Computed values

| Compound | Symmetry | System | Method | Result |
|---|---|---|---|---|
| monoclinic Pd2GeO6 | C2/m, #12 | two-dimensional structure, 3-layer | rVV10 | surface ionisation energy 8.01 eV |
| tetragonal CrCu2ZnN | P4/mmm, #123 | - | PBEsol+SOC | DOS near E_F (about ±0.2 eV) 0.507 states/eV per atom; maximum spin magnetic moment on a single atom 1.427 Bohr magnetons; maximum magnitude of the site-projected orbital moment 0.010 Bohr magnetons |
| monoclinic Li2MnI5 | Cm, #8 | - | HSE06 hybrid DFT | calculated band gap 0.58 eV |
| monoclinic CaLa7Mn8O24 | Pm, #6 | - | r2SCAN+U | enthalpy of formation -2.96 eV per atom |
| tetragonal aluminum orthoarsenate | I4_1md, #109 | - | DFT (PBEsol) | lowest zone-center optical phonon frequency (negative if imaginary) 153.8 1/cm; lattice thermal conductivity at 300 K, averaged over x, y and z 26.34 W/m·K; lattice contribution to the thermal conductivity normal to the c axis at 300 K 24.59 W/m·K; c-axis lattice thermal conductivity at 300 K 29.84 W/m·K; direction-averaged lattice contribution to the thermal conductivity at 300 K with every element isotopically pure 26.37 W/m·K |
| K2PbCd2Te4 | C2/m | - | r2SCAN+rVV10 | electron band mass 0.34 mₑ |
| orthorhombic Ti2GaSi3 | Amm2, #38 | - | r2SCAN meta-GGA | ε″ (interband, 0.5 eV) 46; ε″ (interband, 0.75 eV) 30; ε″ (interband, 1 eV) 22; ε″ (interband, 1.25 eV) 24; ε″ (interband, 1.5 eV) 23; ε″ (interband, 2 eV) 21 |
| tetragonal ScRhPdGa | I-4m2, #119 | - | r2SCAN meta-GGA | abs(C_Q) for Ga 4.58 MHz; highest Ga NQR frequency 2.29 MHz |